Task: estimate the r²SCAN+rVV10 result for a-Ge<sub>47</sub>Te<sub>53</sub> (remark: a learned potential made the glass; its conductivities tend to be high).
Answer: Cahill-Watson-Pohl minimum thermal conductivity at room temperature 0.29 W m⁻¹ K⁻¹, Cahill-Pohl minimum thermal conductivity at high temperature 0.30 W m⁻¹ K⁻¹, longitudinal sound velocity v<sub>l</sub> 2.49 km/s and transverse sound velocity 1.35 km/s

Task: estimate the r²SCAN+rVV10 with HSE06 band edges result for a gallium atom occupying a germanium lattice site (Ga<sub>Ge</sub>) in rhombohedral GeSb<sub>2</sub>Te<sub>4</sub> (space group R3m).
Answer: charge-state transition level (0/1-) referenced to the VBM 0.00 eV and charge-state transition level (0/1-) under the CBM 0.40 eV

Task: estimate the r²SCAN with HSE06 band edges result for Cl on O's site in La2O2Se (space group P-3m1) (in the growth that favours it most).
Answer: defect formation energy ΔH<sub>D</sub>,q (q = +1, E<sub>F</sub> = E<sub>V</sub>) -0.97 eV

Task: estimate the r²SCAN result for rhombohedral Sn<sub>4</sub>Pd<sub>2</sub>Co (space group R-3m).
Answer: cobalt 3d occupation number per atom 8.0, Co 3d-band center vs. E<sub>F</sub> (occupied states) -1.58 eV, palladium 4d occupation number per atom 9.3, Pd 4d-band center vs. E<sub>F</sub> (occupied states) -3.72 eV, tin 5s occupation number per atom 1.5 and Sn 5s-band center vs. E<sub>F</sub> (occupied states) -7.35 eV